First-principles data

Within r²SCAN, Nb₅Si₃ (space group #140) is found to have an energy released on H₂ uptake of 0.17 eV per molecule and a first-step H₂ uptake by mass of 0.43 %.